With HSE06+D3(BJ), we obtain for 1T-tin diselenide (P-3m1, trigonal) a unit cell volume of 74.35 Å³ and a number of formula units Z of 1.
With rev-vdW-DF2, we obtain for Ga3B3N4P2 (P3m1) a unit cell volume (Z = 1) of 144.0 Å³ and a volume per atom of 12.00 Å³.
Calculations on Ru2Pt2CuAgAl12 (I4mm, tetragonal) with r²SCAN yield a unit cell volume of 620.9 Å³ and a number of atoms in the cell of 36.
Calculations on Hf3TaMo4C8 (P2/m) with r²SCAN yield a unit cell volume (Z = 1) of 176.8 Å³.
With r2SCAN+rVV10, we obtain for Lu8Fe2InGa5 (I4/mmm) a unit cell volume of 640.6 Å³ and a number of formula units Z of 2.
Calculations on Sc2CoCuSn2 (Pmc21, orthorhombic) with GGA-PBEsol yield a unit cell volume of 213.6 Å³, a number of atoms in the cell of 12 and a volume per atom of 17.80 Å³.
Calculations on Sc4PdAu3Ag4 (Imm2, orthorhombic) with HSEsol yield a unit cell volume of 425.7 Å³ and a number of atoms in the cell of 24.
With MEAM (force field), we obtain for Pt5Ni2 (I4/mmm, tetragonal) a unit cell volume (14 atoms) of 193.9 Å³.
Calculations on Cs5GdS4 (Pmmn, orthorhombic) with GGA-PBE yield a unit cell volume of 920.6 Å³, a number of atoms in the cell of 20 and a volume per atom of 46.03 Å³.
Calculations on sodium nitrate (R3m, rhombohedral) with GGA-PBE yield a unit cell volume (hexagonal axes, Z = 3) of 193.6 Å³.
Calculations on InGaN2 (P3m1) with GGA-PBEsol yield a unit cell volume of 160.8 Å³ and a number of formula units Z of 3.
With SOGGA11, we obtain for FePt5 (Cmmm, orthorhombic) a unit cell volume (Z = 2) of 178.2 Å³ and a volume per atom of 14.85 Å³.
With PET-MAD-S 1.6 (machine-learned potential), we obtain for Ge2C3 (R3m) a unit cell volume (hexagonal axes) of 321.2 Å³ and a number of formula units Z of 6.
With LDA, we obtain for C6H8N2O2 (P21/c) (remark: doubtful: it relaxed to a cell whose proportions differ from the given one's by over 8%) a unit cell volume (Z = 2) of 282.3 Å³.
With SevenNet-l3i5 (machine-learned potential), we obtain for ordered Ti0.5Hf0.5O2 (Cmmm, orthorhombic) a unit cell volume (12 atoms) of 140.5 Å³ and a volume per atom of 11.71 Å³.
Calculations on La4Sc4PSe10Br (P1) with r²SCAN yield a unit cell volume (40 atoms) of 1040 Å³ and a volume per atom of 26.00 Å³.